First-principles data

r²SCAN run on NiSnSe4 in Imma finished: nearest neighbours (Ni–Se) = 2.42 Å, nearest neighbours (Sn–Se) = 2.68 Å
PBEsol run on SnSr2O4 in P4_2/ncm, tetragonal, ruthenium substituting for tin, 1 in 4 finished: net spin moment of the cell = 2 μB, largest spin moment on one atom = 1.156 μB
r²SCAN run on antiperovskite TlY3C finished: wavelength (dip in reflectance) = 520 nm, reflectance (dip in reflectance) = 41 %
r2SCAN+rVV10 run on orthorhombic perovskite NaMgF3(001) grown on cubic GaP(110) finished: work of separation = 0.83 J/m², shortest distance across = 2.01 Å, interface dipole = -1.64 eV
r²SCAN run on Gd2Mo3O12 in Pba2, at 300 K finished: median free path (heat carriers) = 15 nm, median speed (heat carriers) = 2.2 km/s, median lifetime (heat carriers) = 6.0 ps
HSE06 with spin–orbit coupling run on In2SiTe6 in C2/c finished: undoped Seebeck coefficient (best conducting, 600 K) = -896 μV/K, undoped Seebeck coefficient (best conducting, 900 K) = -619 μV/K, undoped Seebeck coefficient (second, 600 K) = -9 μV/K, undoped Seebeck coefficient (second, 900 K) = 70 μV/K, undoped Seebeck coefficient (third, 600 K) = 211 μV/K, undoped Seebeck coefficient (third, 900 K) = 131 μV/K
r2SCAN+U shifted to the HSE06 gap run on KVS2O8 in R-3, rhombohedral finished: refractive index at long wavelengths = 1.66, electronic permittivity = 2.76, refractive index at 589 nm = 1.68, birefringence at long wavelengths = 0.004, birefringence at 589 nm = 0.006, Abbe number = 41
r²SCAN run on GaZn2La in P6_3/mmc, hexagonal finished: interband ε2 (3 eV) = 15, interband ε2 (5 eV) = 7.1
r²SCAN run on VCa5O6 in C2/m, monoclinic, neutral calcium vacancy (site 1 of 3), 36-atom cell (remark: not the ground state) finished: net spin moment of the cell = 7 μB, largest spin moment on one atom = 2.018 μB
r²SCAN run on Al2V2Ti in P4/mbm, tetragonal finished: quadrupole coupling size (V) = 5.00 MHz, highest NQR line (V) = 1.07 MHz, field gradient Vzz (Al) = 1.51 ×10²¹ V/m², field gradient's asymmetry (Al) = 0.26, quadrupole coupling size (Al) = 5.34 MHz, highest NQR line (Al) = 1.58 MHz
r²SCAN run on 4H-SiC, fluorine-vacancy pair (F_C–V_Si) (remark: v_Si can rearrange into a lower defect) finished: binding energy (positive if they attract) (F_C(+2) + v_Si(0) → F_C–v_Si(+2)) = 3.92 eV, binding energy (positive if they attract) (F_C(+1) + v_Si(0) → F_C–v_Si(+1)) = 4.26 eV, binding energy (positive if they attract) (F_C(+1) + v_Si(-1) → F_C–v_Si(0)) = 3.83 eV, binding energy (positive if they attract) (F_C(+1) + v_Si(-2) → F_C–v_Si(-1)) = 4.16 eV, binding energy (positive if they attract) (F_C(+1) + v_Si(-3) → F_C–v_Si(-2)) = 4.27 eV, binding energy (positive if they attract) (F_C(0) + v_Si(-3) → F_C–v_Si(-3)) = 4.18 eV
HSE06 with spin-orbit coupling where it matters, at 300 K run on ordered Ge0.5Si0.5 in Pnma, orthorhombic finished: density-of-states mass of the electrons in HSE06 = 0.49 mₑ